First-principles data

[r2SCAN meta-GGA] ThCoBi (F-43m): unit cell volume = 287.3 Å³, number of atoms in the cell = 12, volume per atom = 23.94 Å³
[mBEEF] Au2Sb3 (P6_3/mmc): unit cell volume = 242.3 Å³, number of atoms in the cell = 10
[r2SCAN meta-GGA] Na4WO5 (P-1): unit cell volume = 235.6 Å³, number of atoms in the cell = 20, volume per atom = 11.78 Å³
[DFT-LDA] Cs2PbSnBr6 (Fm-3m): unit cell volume = 1507 Å³, number of formula units Z = 4